In4SnSe7 [Pc] was studied in r2SCAN+rVV10 shifted to the HSE06 gap, where its long-wavelength limit of the optical refractive index n_∞ equals 2.59, its optical permittivity ε_opt equals 6.72, its RI at 589 nm equals 2.89, its optical anisotropy Δn in the long-wavelength limit equals 0.079, its optical birefringence at 589 nm equals 0.105 and its photon energy hν at the 1 per micron onset of direct absorption equals 2.27 eV.
Holes in the valence band of IOF3 [P212121] was studied in HSE06+SOC, where its thermoelectric power at 600 K and a carrier density of 1e+18 cm⁻³ equals 642 uV/K, its thermoelectric power at 600 K and a carrier density of 1e+19 cm⁻³ equals 444 uV/K, its thermoelectric power at 600 K and a carrier density of 1e+20 cm⁻³ equals 251 uV/K and its thermoelectric power at 600 K and a carrier density of 1e+21 cm⁻³ equals 96 uV/K.
Within DFT-r2SCAN, NaAuSe [P63/mmc] is found to have a stiffness matrix element C11 of 93.53 GPa, a stiffness matrix element C12 of 98.71 GPa, a stiffness matrix element C13 of 14.25 GPa, a stiffness matrix element C33 of 33.80 GPa and a stiffness matrix element C44 of 7.49 GPa.
C3H6NSb [C2/c] (at 4 GPa) was studied in PBEsol+D3, where its calculated E_gap equals 3.12 eV.
Within DFT-PBEsol, the (11-20) MgCd2Se2Te surface [P3m1] (4.4 Å thick layer) is found to have an E_vac − E_CBM of 3.53 eV.
NaCeAgSe3 [P21/m] was studied in r2SCAN+rVV10 shifted to the HSE06 gap, where its calculated onset energy in excess of the band gap E_g equals 0.15 eV, its photon energy hν at the 10 per micron onset of direct absorption equals 1.86 eV, its absorption coefficient at 589 nm from direct transitions equals 18 per μm and its photovoltaic efficiency limit of a 0.5 μm film from direct optical transitions equals 25.7 %.
Within r2SCAN+rVV10 with HSE06 band edges, a Li_Ca center in Ba2CaAl2As4 [C2/m] (at the chemical potential limit most favorable to the defect) is found to have a defect formation enthalpy with the Fermi energy at midgap of 1.02 eV.
Ba2Au3InBi4 [P-4m2] was studied in r2SCAN+rVV10 (remark: metallic, and in good metals electrons carry most of the heat), where its Pugh's ratio B/G equals 4.54, its longitudinal speed of sound equals 2.68 km/s, its S-wave velocity V_S equals 1.11 km/s, its Debye-averaged speed of sound equals 1.25 km/s, its Debye temperature equals 120 K and its minimum lattice thermal conductivity κ_min equals 0.28 W/m-K.